Calculated properties

Task: estimate the PBEsol+U result for Mg3Zn2CdSe6 (space group P31m).
Answer: unit cell volume 302.2 Å³ and number of formula units Z 1